Computed values

YGaN2 [R-3m] by evGW0@r²SCAN → calculated smallest direct gap 2.873 eV